Calculated properties

HfWSi (hafnium tungsten silicide) (Pnma) by DFT (r2SCAN) -> lowest ω_opt(Γ) (< 0 if imaginary) 99.80 1/cm, mean linear expansion coefficient α at room temperature 5.811 ppm/°C, overall Grueneisen parameter (T = 300 K) 1.618, constant-pressure heat capacity (Cp) at room temperature 68.40 J/(mol K), entropy at 298.15 K 86.94 J/(mol K)
Mg-Hf-Ir compound MgHfIr2 (Fm-3m) by DFT (r2SCAN) -> lowest ω_opt(Γ) (< 0 if imaginary) 159.2 1/cm, mean linear expansion coefficient α at room temperature 7.041 ppm/°C, overall Grueneisen parameter (T = 300 K) 1.790, constant-pressure heat capacity (Cp) at room temperature 94.28 J/(mol K), entropy at 298.15 K 129.40 J/(mol K)
B2CSe (I-42d) by DFT (r2SCAN) -> lowest ω_opt(Γ) (< 0 if imaginary) 248.5 1/cm, mean linear expansion coefficient α at room temperature 3.957 ppm/°C, CTE perpendicular to c at room temperature 4.701 ppm/°C, linear thermal expansion coefficient parallel to the c axis at room temperature 2.468 ppm/°C, overall Grueneisen parameter (T = 300 K) 0.985, constant-pressure heat capacity (Cp) at room temperature 56.80 J/(mol K)
ordered MgS0.5Se0.5 (I-42d) by DFT-PBEsol -> lowest ω_opt(Γ) (< 0 if imaginary) 86.10 1/cm, mean linear expansion coefficient α at room temperature 4.211 ppm/°C, overall Grueneisen parameter (T = 300 K) 0.436, constant-pressure heat capacity (Cp) at room temperature 45.02 J/(mol K), entropy at 298.15 K 59.30 J/(mol K)
Be2 N3 Sb1 (Cmc21) by DFT (r2SCAN) -> lowest ω_opt(Γ) (< 0 if imaginary) 148.5 1/cm, mean linear expansion coefficient α at room temperature 4.809 ppm/°C, overall Grueneisen parameter (T = 300 K) 0.975, constant-pressure heat capacity (Cp) at room temperature 90.54 J/(mol K), entropy at 298.15 K 65.16 J/(mol K)
B19 MoRh by PET-OMAD-S (machine-learned potential) -> lowest ω_opt(Γ) (< 0 if imaginary) 86.99 1/cm, mean linear expansion coefficient α at room temperature 8.640 ppm/°C, overall Grueneisen parameter (T = 300 K) 2.343, constant-pressure heat capacity (Cp) at room temperature 47.88 J/(mol K), entropy at 298.15 K 62.40 J/(mol K)
hexagonal Na3P by DFT-PBEsol -> lowest ω_opt(Γ) (< 0 if imaginary) 86.22 1/cm, mean linear expansion coefficient α at room temperature 30.25 ppm/°C, CTE perpendicular to c at room temperature 35.54 ppm/°C, linear thermal expansion coefficient parallel to the c axis at room temperature 19.68 ppm/°C, overall Grueneisen parameter (T = 300 K) 1.380, constant-pressure heat capacity (Cp) at room temperature 98.44 J/(mol K)
ordered Ge0.5Si0.5O2 (P2/c) by DFT-PBEsol -> lowest ω_opt(Γ) (< 0 if imaginary) 206.2 1/cm, mean linear expansion coefficient α at room temperature 4.731 ppm/°C, overall Grueneisen parameter (T = 300 K) 1.259, constant-pressure heat capacity (Cp) at room temperature 47.22 J/(mol K), entropy at 298.15 K 32.07 J/(mol K)